Calculated properties

BiSrBaAsO6 (R3, #146) by hybrid DFT (HSE06) => density 7.179 g cm⁻³, average nearest-neighbor distance ⟨dNN⟩ 2.058 angstrom, lattice constant a 5.862 angstrom, lattice parameter c 14.10 angstrom, average distance from the As site to its 6 nearest neighbors 1.854 angstrom
NbRb2Br2Cl4 (I4/mmm, #139) by r2SCAN+rVV10 => density 3.58 g cm⁻³
NiS3O9 (Cc) by r2SCAN+U => density 2.75 g cm⁻³, formation energy ΔEcp relative to the most competing phases 43 meV per atom
Cs4Au2PBi (Amm2) by DFT (r2SCAN) => density 6.050 g cm⁻³, average nearest-neighbor distance ⟨dNN⟩ 3.073 angstrom, lattice constant a 7.154 angstrom, b-axis lattice constant 11.47 angstrom, lattice parameter c 7.793 angstrom, average distance from the Bi site to its 2 nearest neighbors 2.773 angstrom
NaCl-type thorium mononitride by DFT (r2SCAN) => density 11.83 g cm⁻³, formation energy ΔEcp relative to the most competing phases -94 meV per atom, cohesive energy Ec 7.09 eV/atom, N(EF) 0.51 per eV per atom [experiment: density 11.9 g/cm³, cohesive energy 1426 kJ/mol, or 7.39 eV per atom (heats of formation)]
SnSc2Te4 (C2/m, #12) by r2SCAN+rVV10 => density 5.37 g cm⁻³, formation energy ΔEcp relative to the most competing phases 44 meV per atom, cohesive energy Ec 4.20 eV/atom
Pt2Se (P2_1/m, #11) by r2SCAN+rVV10 => density 13.62 g cm⁻³, formation energy ΔEcp relative to the most competing phases 248 meV per atom, cohesive energy Ec 5.01 eV/atom, N(EF) 0.67 per eV per atom
non-crystalline Se-S-As-Te (26 at.% S, 16 at.% As and 10 at.% Te, balance Se) by r2SCAN+rVV10 (remark: a learned potential made the glass) => density 3.96 g cm⁻³
AlNi2Si3 (P-3m1, #164) by DFT (r2SCAN) => density 4.32 g cm⁻³, formation energy ΔEcp relative to the most competing phases 159 meV per atom, cohesive energy Ec 4.80 eV/atom, N(EF) 0.20 per eV per atom
SbSCl (C2/m) by r2SCAN+D3(BJ) => density 4.103 g cm⁻³, average nearest-neighbor distance ⟨dNN⟩ 2.587 angstrom, lattice constant a 11.82 angstrom, b-axis lattice constant 3.875 angstrom, lattice parameter c 8.334 angstrom, cell angle beta (conventional cell) 126.6 deg
non-crystalline SiBaON (28.5 at.% Si, 16.1 at.% Ba, 19.9 at.% O and 35.5 at.% N) by r2SCAN+rVV10 (remark: a learned potential made the glass) => density 4.065 g cm⁻³, Young's modulus (Y) 82.976 GPa, average coordination number of the cations 5.085, average bond length 2.290 angstrom, energy of formation ΔEf -1.878 eV/atom
amorphous Ge30P10Se42Te18 by r2SCAN+rVV10 (remark: a learned potential made the glass) => density 4.56 g cm⁻³
Co2KN2 (I4/mcm, #140) by r2SCAN+rVV10 => density 3.74 g cm⁻³, formation energy ΔEcp relative to the most competing phases 123 meV per atom, cohesive energy Ec 4.13 eV/atom, N(EF) 0.14 per eV per atom
ZrSrN2 (I4_1/amd, #141) by DFT (r2SCAN) => density 5.82 g cm⁻³, formation energy ΔEcp relative to the most competing phases 212 meV per atom, cohesive energy Ec 5.62 eV/atom
Pd2Se3 (P-31m, #162), nonmagnetic calculation by r2SCAN+rVV10 => density 7.31 g cm⁻³, cohesive energy Ec 3.69 eV/atom, N(EF) 0.378 per eV per atom
a-Fe-B-Al (19 at.% B and 17 at.% Al, balance Fe) by DFT (r2SCAN) (remark: a learned potential made the glass) => density 6.402 g cm⁻³, average atomic coordination 12.05, average bond length 2.487 angstrom, energy of formation ΔEf -0.043 eV/atom
Sr2OTe (Cmcm, #63) by DFT (r2SCAN) => density 4.64 g cm⁻³, cohesive energy Ec 4.59 eV/atom
Ti3NbP5 (P3m1) by r2SCAN+rVV10 => density 4.64 g cm⁻³, formation energy ΔEcp relative to the most competing phases 41 meV per atom
InAuZn2O4 (R-3m, #166) by DFT (r2SCAN) => density 7.96 g cm⁻³, formation energy ΔEcp relative to the most competing phases 7 meV per atom, cohesive energy Ec 3.93 eV/atom
Ni8N (Fm-3m), spins alternating (001) planes by DFT (PBEsol) => density 8.902 g cm⁻³, average nearest-neighbor distance ⟨dNN⟩ 1.984 angstrom
Ag4CaBaGe4 (P4/nmm, #129), superlattice with 2/2 periodicity by DFT (r2SCAN) => density 6.874 g cm⁻³, average nearest-neighbor distance ⟨dNN⟩ 2.731 angstrom, lattice constant a 4.485 angstrom, lattice parameter c 21.60 angstrom, average distance from Ba to its 16 nearest neighbors 3.491 angstrom, average distance from Ca to its 16 nearest neighbors 3.423 angstrom
ZrHf4N5 (I4/m, #87) by DFT (r2SCAN) => density 12.44 g cm⁻³, formation energy ΔEcp relative to the most competing phases 43 meV per atom, cohesive energy Ec 7.40 eV/atom, N(EF) 0.30 per eV per atom
CuNi2Hf (P4/mmm, #123) by DFT (r2SCAN) => density 11.22 g cm⁻³, average nearest-neighbor distance ⟨dNN⟩ 2.527 angstrom, lattice constant a 3.164 angstrom, lattice parameter c 5.314 angstrom, average distance from the Hf site to its 10 nearest neighbors 2.656 angstrom
EuLa2O2 (I4/mmm, #139) by DFT (r2SCAN) => density 4.98 g cm⁻³, cohesive energy Ec 5.57 eV/atom, N(EF) 0.507 per eV per atom